Calculated properties

rhombohedral Co₂AuSn₄ [R3̄m] by r2SCAN => unit-cell parameter a 4.157 angstrom, unit cell dimension c 27.10 angstrom, theoretical density 9.699 g/cc, average nearest-neighbor distance 2.616 angstrom, shortest nearest-neighbor distance 2.587 angstrom